Formula, Space group, System, Theory, Remark, Result
ZnSe/ZnS0.5625Te0.4375 on ZnSe(001), -, -, HSE06+SOC, -, ΔE_c (second layer relative to the first layer) 0.324 eV; ΔE_v (first layer relative to the second layer) -0.450 eV; calculated band gap E_g of the first layer 2.32 eV; calculated band gap E_g of the second layer 2.20 eV
rhombohedral Y2RhZn16, R3m, -, r²SCAN, -, intensity reflection coefficient at 450 nm 59 %; intensity reflection coefficient at 550 nm 56 %; intensity reflection coefficient at 633 nm 59 %; intensity reflection coefficient at 650 nm 60 %
tetragonal UFeGa5, P4/mmm, -, r²SCAN, -, DOS(E_F) (with SOC) 0.44 per eV per atom
monoclinic BiGaO3, P21/c, -, r²SCAN+SOC, -, spin-splitting energy ΔE (VB) 0.00 meV; valence-band linear Rashba/Dresselhaus spin-splitting coefficient 0.00 eV Å; conduction-band spin splitting 0.00 meV; spin-splitting parameter α of the conduction band 0.00 eV Å
zircon (ZrSiO4), -, H_i-P_Si, HSE06, shallow levels aren't counted, most positive stable charge state 2 e; minimum stable defect charge q -2 e
Na3La9O3(BO3)8, P-62m, -, r²SCAN, -, electric field gradient (EFG) V_zz at sodium nuclei -0.73 ×10²¹ V/m²; asymmetry parameter of the electric field gradient at Na 0.70; magnitude of e²qQ/h at the Na site 1.83 MHz; highest NQR transition frequency for Na 0.985 MHz
cubic Mg6MnO8, Fm-3m, +1% uniaxial strain parallel to [001], HSE06, -, magnetic moment per atom 0.20 μB per atom
orthorhombic YFe2B6, Immm, -, r²SCAN, -, V/N 8.9 Å3/atom
monoclinic hafnium oxide, P21/c, "diffusion of hafnium-site niobium via hafnium vacancies, q = -3", r²SCAN, -, migration energy barrier along the [0 0 1] direction 3.28 eV; energy at the top of the highest solute-atom jump 3.28 eV; upper bound to the energy barrier for 2D migration in the (1 0 0) plane 3.61 eV; upper bound on the 3D migration barrier 4.28 eV
trigonal KSr2IrH8, P-3m1, -, r²SCAN, -, in-plane electron effective mass m*_ab 1.0 m_0; m_e*[001] 2.1 m_0
PbBi4Te7, P-3m1, "(0001) surface, ending in Te over Bi, Te and Pb, from the bulk band edges", r²SCAN+rVV10, -, valence band maximum below the vacuum level 5.17 eV
tetragonal ScZr4TiGe4, P4/m, at the lattice parameters of ScZr4TiSi4, r²SCAN, -, density of states within about 0.2 eV of the Fermi energy 0.848 states/eV per atom; G_H 91.26 GPa; Hill-averaged Young's modulus 227.4 GPa; c11 260.2 GPa; c12 94.66 GPa; c13 99.22 GPa
MgGeP2, P-4m2, "-1.5% uniaxial strain along [100], other dimensions held", PBEsol, without LO-TO splitting, top zone-centre optical mode 394 cm⁻¹
tetragonal Li8Sn, I4/mmm, -, PBEsol, -, V/N 19.0 Å3/atom
orthorhombic Co3RhIr4, Pmma, -, r²SCAN, -, Co 3d partial density of states at the Fermi level per eV per Co atom 0.98; Rh 4d partial density of states at the Fermi level per eV per Rh atom 0.66; Ir 5d partial density of states at the Fermi level per eV per Ir atom 0.85
monoclinic PuBrCl2, Cc, -, r²SCAN+rVV10, -, magnetic polarization J 0.45 T
tetragonal ordered Ta1.5Nb0.5W, P4/mmm, -, r²SCAN, -, frequency of the lowest Γ-point optical mode (negative values denote imaginary frequencies) 62.35 cm⁻¹
tetragonal CaPd4As3, P4/mmm, -, r²SCAN, -, imaginary part of the interband dielectric function at 0.5 eV 45; imaginary part of the interband dielectric function at 0.75 eV 26; imaginary part of the interband dielectric function at 1 eV 25; imaginary part of the interband dielectric function at 1.25 eV 16; imaginary part of the interband dielectric function at 1.5 eV 11; imaginary part of the interband dielectric function at 2 eV 11
orthorhombic Ca5In2Sb6, Pbam, (0 4 1) surface, r²SCAN+rVV10, -, surface formation energy 0.72 J/m²
MgSi, P21/m, -, r²SCAN, -, heat of formation -0.02 eV atom⁻¹
rhombohedral HgZn4Se2Te3, R3m, -2.4% uniaxial strain parallel to [11-20], PBEsol, -, frequency of the lowest Γ-point optical mode (negative values denote imaginary frequencies) 17.93 cm⁻¹
monoclinic NaPbTi2O6, C2/c, -, r²SCAN, -, heat of formation -2.48 eV atom⁻¹
IrSbS0.25Te0.75, P213, random alloy, HSE06, -, calculated band gap in the presence of spin-orbit coupling 1.43 eV; calculated minimum direct band gap 1.82 eV; calculated bandgap bowing coefficient b 0.38 eV; E_g bowing b including spin-orbit effects 0.30 eV
monoclinic CrSbS4, C2/m, -, r²SCAN+rVV10 and PBEsol+U, -, highest polar longitudinal optical phonon frequency 381 cm⁻¹
trigonal Al2WO6, P-31m, -, Boltzmann equation in r²SCAN, -, "proportion of κ_L due to wave-like phonon tunnelling at 300 K (Boltzmann equation, r2SCAN) 1.58 %; lattice thermal conductivity anisotropy ratio κ_max/κ_min at 300 K (BTE, r2SCAN) 1.21; worst-direction phonon thermal conductivity k_ph at 300 K (Boltzmann transport, r2SCAN) 21.39 W m⁻¹ K⁻¹; mean relative phonon linewidth at 300 K (BTE, r2SCAN) 0.84 %; isotropic average of the lattice thermal conductivity tensor at 300 K (Boltzmann transport, r2SCAN meta-GGA) 22.86 W m⁻¹ K⁻¹; r2SCAN orientationally averaged lattice thermal conductivity κ_lat for 20 nm grains at 300 K 7.7 W m⁻¹ K⁻¹"
glassy Ti0.62Hf0.3Ta0.08Ox, -, -, r²SCAN+rVV10, a learned potential made the glass, average Z*(Hf) 5.34 e; average Z*(O) -2.57 e; average Z*(Ta) 6.37 e; average Z*(Ti) 5.09 e
Ba2AlRuO6, Fm-3m, -, r²SCAN, -, one-dimensional rms displacement of Ba atoms at 0 K 0.032 Å; one-dimensional rms displacement of Al atoms at 0 K 0.047 Å; one-dimensional rms displacement of Ru atoms at 0 K 0.028 Å; one-dimensional rms displacement of O atoms at 0 K 0.055 Å
orthorhombic Ca2NbWN5, Cmc21, 600 K, r²SCAN, -, third- to second-order force ratio F_3/F_2 in percent at classical thermal displacements 21; four-phonon scattering as a percentage of all scattering of heat-carrying phonons 8; Wigner coherence term as a percentage of total κ_L 22
PdTe2/1L TiS3 contact, -, -, r²SCAN+rVV10, -, unrelaxed work of adhesion 0.310 J/m²; out-of-plane spacing between the 2D layer and the electrode 3.36 Å; work function Φ of the contact 4.79 eV; shift of the vacuum level caused by the 2D overlayer 0.269 eV
tetragonal NaTl4F12, I4/mmm, -, r²SCAN, -, heat of formation -2.07 eV atom⁻¹
tetragonal Pt5PbSi, P4/mmm, -, r²SCAN+SOC, "The undoped crystal's own electrons and holes change the coefficient by 10 μV/K or more up to 10²¹ per cm³ at 300 K, up to 10²¹ at 600 K and up to 10²¹ at 900 K, and the second set's often at heavier doping and lower temperature too. Those values, of which some even have their sign reversed, hang on the overlap, and on giving electrons and holes the same relaxation time. HSE06 gives these bands no gap", undoped conductivity σ divided by scattering time τ at 300 K 130 ×10¹⁸ per Ω m s; undoped conductivity σ divided by scattering time τ at 600 K 130 ×10¹⁸ per Ω m s; undoped conductivity σ divided by scattering time τ at 900 K 130 ×10¹⁸ per Ω m s
monoclinic barium tellurite, P21/m, electron transport, r²SCAN+SOC, -, thermopower at 600 K for a doping level of 1e+18 cm⁻³ -712 μV/K; thermopower at 600 K for a doping level of 1e+19 cm⁻³ -514 μV/K; thermopower at 600 K for a doping level of 1e+20 cm⁻³ -315 μV/K; thermopower at 600 K for a doping level of 1e+21 cm⁻³ -117 μV/K